CaF2 (calcium fluoride) (space group Fm-3m), +2.25% shear strain between [110] and [001] | HSE06 | frequency of the lowest Γ-point optical mode (negative values denote imaginary frequencies): 238.8 cm⁻¹